DFT results

formula	symmetry	case	method	remark	result
IrRhMg2O6	R3	-	r2SCAN	-	shear elastic modulus 86.4 GPa; elastic modulus (E) 227 GPa; negative ratio of transverse to axial strain 0.32; D_calc 7.06 g/cm³; inverse volume compressibility 206 GPa; universal elastic anisotropy index 0.19
Zn3PtY2	Pmm2	-	r2SCAN	-	shear elastic modulus 35.4 GPa; elastic modulus (E) 93.1 GPa; negative ratio of transverse to axial strain 0.32; D_calc 7.88 g/cm³; inverse volume compressibility 81.3 GPa; universal elastic anisotropy index 0.23
Al2Ti6O	P-3m1	-	PBEsol	-	volume 15 Å³ per atom
SnCoDy	Pnma	-	r2SCAN	-	electric field gradient Vzz at Co 3.83 ×10²¹ V/m²; ηQ(Co) 0.31; Co quadrupolar coupling constant CQ (absolute value) 38.9 MHz; max. NQR freq. (Co) 8.26 MHz; electric field gradient Vzz at Sn 5.30 ×10²¹ V/m²; ηQ(Sn) 0.61
Sc4As2TeSe	P2/m	-	r2SCAN	-	average partial charge on scandium by Bader partitioning 1.63 e; average partial charge on arsenic by Bader partitioning -1.86 e; average partial charge on tellurium by Bader partitioning -1.34 e; average partial charge on selenium by Bader partitioning -1.44 e
Y5SeS4	I4/m	-	PBEsol	-	square-wire resistivity ρ (w = 8 nm, T = 300 K) 30.8 μΩ cm
K3AuI2	Immm	-	r²SCAN+rVV10	-	electric field gradient Vzz at I 1.19 ×10²¹ V/m²; ηQ(I) 0.65; I quadrupolar coupling constant CQ (absolute value) 19.7 MHz; max. NQR freq. (I) 5.53 MHz
V6Li2O13	C2/m	double counting: fixed, bands: r2scan, kelvin: 600	r²SCAN+DMFT at 600 K with a fixed double counting	-	relative DMFT spectral weight of the magnetic ions at the poorer gap edge (taken as 0 for no gap or a gap set by a wide band) 0.00 %
fluorite-type SrCl2	-	neutral Cl vacancy, q=0, unpaired electrons: 1	HSE06	this method missed its lab check	defect formation energy (DFE) w.r.t. one half of a free Cl2 molecule 4.61 eV
NiB	I41/amd	-	r2SCAN	-	ε′(633 nm) 2.0; ε2 at 633 nm 21
amorphous Ga2O3–MgO (83.5 mol% Ga2O3, 16.5 mol% MgO)	-	-	r²SCAN+rVV10	a learned potential made the glass	constant-volume specific heat (harmonic approximation, 500 K) 0.608 kJ/(kg K); constant-volume specific heat (harmonic approximation, 600 K) 0.630 kJ/(kg K)
C14H9Cl2NO5	P-1	-	r2SCAN	-	Eg (r2SCAN, no SOC) 2.55 eV
zircon-type CrCaO4	-	Li dopant on a Ca site	r²SCAN with HSE06 band edges	further charges may be stable	acceptor ionization energy (0/1-) 1.24 eV; E_CBM - E(0/1-) 2.46 eV
HgBa2Se2F2	P-4m2	-	HSE06	-	calculated minimum direct band gap 2.144 eV
CoMgF6	R-3	-	r²SCAN+U	without LO-TO splitting	highest optical phonon frequency at Γ 634 cm-1
AlInCu2Te4	I-42m	absolute temperature 600 K	r²SCAN+rVV10	-	lattice thermal conductivity κL in the a direction 4.1 W m-1 K-1; b-direction phonon thermal conductivity kph 4.1 W m-1 K-1; lattice thermal conductivity κl in the c direction 3.3 W m-1 K-1